formula  space group  method  E_f [eV atom⁻¹]
calcium sulfide Ca4S3  No. 166  GGA-PBEsol  -1.87